chromium selenide Cr2Se3 (space group P-31c) by DFT (r2SCAN) → Bader partial charge averaged over Cr sites 1.25 e, Bader partial charge averaged over Se sites -0.84 e